When CuAu-ordered copper aluminum disulfide (carriers: holes) is calculated with full matrix elements in PBEsol, on HSE06's bands, the hole mobility from full matrix elements is 59 cm²/(V s).